First-principles data

Cu₂CeNa₂S₄ (C2/m) by DFT (r2SCAN) => average Bader volume of Na 10.0 Å^3, average Bader volume of Ce 17.9 Å^3, average Bader volume of Cu 13.0 Å^3, average Bader volume of S 29.5 Å^3
Al₄Au₃Ca₂Ge (P-4m2) by DFT (r2SCAN) => average Bader volume of Ca 14.4 Å^3, average Bader volume of Au 35.7 Å^3, average Bader volume of Al 9.6 Å^3, average Bader volume of Ge 26.8 Å^3
IrNiLa₂ (P2₁/m) by DFT (r2SCAN) => average Bader volume of La 22.7 Å^3, average Bader volume of Ni 20.4 Å^3, average Bader volume of Ir 27.9 Å^3
Zn₉Mg₂Ca₃ (Immm) by DFT (r2SCAN) => average Bader volume of Ca 14.4 Å^3, average Bader volume of Mg 7.4 Å^3, average Bader volume of Zn 23.4 Å^3
Ba8Bi4H2O (I4/mmm) by r²SCAN+rVV10 => average Bader volume of Ba 29.9 Å^3, average Bader volume of Bi 60.4 Å^3, average Bader volume of O 17.4 Å^3, average Bader volume of H 11.6 Å^3
Ca₆N₃Se (P2₁/m) by DFT (r2SCAN) => average Bader volume of Ca 14.7 Å^3, average Bader volume of N 22.5 Å^3, average Bader volume of Se 39.0 Å^3
Au₃Y₂La₃ (Immm) by DFT (r2SCAN) => average Bader volume of La 24.6 Å^3, average Bader volume of Y 25.5 Å^3, average Bader volume of Au 33.6 Å^3
Zr5Rh4Pd (P4/mmm) by DFT (r2SCAN) => average Bader volume of Zr 13.8 Å^3, average Bader volume of Rh 21.8 Å^3, average Bader volume of Pd 22.4 Å^3
VLaGe₃ (P6₃/mmc) by DFT (r2SCAN) => average Bader volume of La 21.1 Å^3, average Bader volume of V 12.0 Å^3, average Bader volume of Ge 21.9 Å^3
CuCrP₂O₈ (P2₁/m) by r²SCAN+U => average Bader volume of Cu 9.4 Å^3, average Bader volume of Cr 7.2 Å^3, average Bader volume of P 2.8 Å^3, average Bader volume of O 13.8 Å^3
Ni₂GeSe₃ (Imm2) by DFT (r2SCAN) => average Bader volume of Ni 14.1 Å^3, average Bader volume of Ge 18.3 Å^3, average Bader volume of Se 25.2 Å^3
Bi₂Sn₂RbCs (P3m1) by r²SCAN+rVV10 => average Bader volume of Cs 41.9 Å^3, average Bader volume of Rb 31.8 Å^3, average Bader volume of Sn 41.4 Å^3, average Bader volume of Bi 46.0 Å^3
InBaRb₂As₂ (Pmc2₁) by r²SCAN+rVV10 => average Bader volume of Rb 30.1 Å^3, average Bader volume of Ba 29.2 Å^3, average Bader volume of In 30.1 Å^3, average Bader volume of As 41.8 Å^3
Al₉Rh₈Ti₁₃ (R3m) by DFT (r2SCAN) => average Bader volume of Ti 11.2 Å^3, average Bader volume of Rh 28.8 Å^3, average Bader volume of Al 9.6 Å^3
SnK₂O₂ (P2₁2₁2₁) by DFT (r2SCAN) => average Bader volume of K 21.1 Å^3, average Bader volume of Sn 31.0 Å^3, average Bader volume of O 17.7 Å^3
BaCa2Ag3 (P4/mmm) by DFT (r2SCAN) => average Bader volume of Ba 29.5 Å^3, average Bader volume of Ca 15.3 Å^3, average Bader volume of Ag 35.3 Å^3
MgPt3Ga2 (P6/mmm) by DFT (r2SCAN) => average Bader volume of Mg 7.7 Å^3, average Bader volume of Pt 23.9 Å^3, average Bader volume of Ga 13.7 Å^3
LaRuZn4 (Cmmm) by DFT (r2SCAN) => average Bader volume of La 24.1 Å^3, average Bader volume of Ru 20.2 Å^3, average Bader volume of Zn 19.1 Å^3
C₄H₆CoN₁₄ (P-1) by r²SCAN+rVV10 => average Bader volume of Co 9.2 Å^3, average Bader volume of C 8.0 Å^3, average Bader volume of N 12.4 Å^3, average Bader volume of H 5.2 Å^3
Ir₂Tb₃Ge₃ (Cmcm) by DFT (r2SCAN) => average Bader volume of Tb 17.0 Å^3, average Bader volume of Ir 24.5 Å^3, average Bader volume of Ge 20.5 Å^3
TiZnSr₂S₅ (Cmc2₁) by DFT (r2SCAN) => average Bader volume of Sr 18.3 Å^3, average Bader volume of Zn 12.8 Å^3, average Bader volume of Ti 9.3 Å^3, average Bader volume of S 27.9 Å^3
Zn₄AgRh₃ (P4/mmm) by DFT (r2SCAN) => average Bader volume of Rh 16.7 Å^3, average Bader volume of Ag 15.8 Å^3, average Bader volume of Zn 10.9 Å^3
Al₃GaSc₁₂ (P4/mmm) by DFT (r2SCAN) => average Bader volume of Sc 15.9 Å^3, average Bader volume of Ga 35.1 Å^3, average Bader volume of Al 36.6 Å^3
Ni₅CaSi₃ (Cmcm) by DFT (r2SCAN) => average Bader volume of Ca 13.4 Å^3, average Bader volume of Ni 13.3 Å^3, average Bader volume of Si 14.1 Å^3
PtRhSrGe₂ (P4/nmm) by DFT (r2SCAN) => average Bader volume of Sr 17.4 Å^3, average Bader volume of Rh 20.4 Å^3, average Bader volume of Pt 24.8 Å^3, average Bader volume of Ge 16.6 Å^3
ZrSrSi₂O₇ (C2) by DFT (r2SCAN) => average Bader volume of Sr 16.6 Å^3, average Bader volume of Zr 10.4 Å^3, average Bader volume of Si 2.8 Å^3, average Bader volume of O 15.6 Å^3
YbRhGe (Pnma) by DFT (r2SCAN) => average Bader volume of Yb 15.4 Å^3, average Bader volume of Rh 21.0 Å^3, average Bader volume of Ge 18.7 Å^3
Cs₃In₃P₄O₁₆ (C2/c) by DFT (r2SCAN) => average Bader volume of Cs 35.9 Å^3, average Bader volume of In 11.8 Å^3, average Bader volume of P 2.9 Å^3, average Bader volume of O 16.0 Å^3
Ti₄Sr₃BaO₁₂ (P4/mmm) by DFT (r2SCAN) => average Bader volume of Ba 20.0 Å^3, average Bader volume of Sr 15.5 Å^3, average Bader volume of Ti 6.7 Å^3, average Bader volume of O 12.4 Å^3
V₃Nb₂Si (R-3m) by DFT (r2SCAN) => average Bader volume of Nb 16.4 Å^3, average Bader volume of V 12.5 Å^3, average Bader volume of Si 17.7 Å^3
LaCuMg2S4 (Cmcm) by DFT (r2SCAN) => average Bader volume of La 20.5 Å^3, average Bader volume of Cu 12.3 Å^3, average Bader volume of Mg 5.8 Å^3, average Bader volume of S 27.5 Å^3
RbAsClF₃ (P-1) by DFT (r2SCAN) => average Bader volume of Rb 26.7 Å^3, average Bader volume of As 15.3 Å^3, average Bader volume of Cl 34.2 Å^3, average Bader volume of F 15.7 Å^3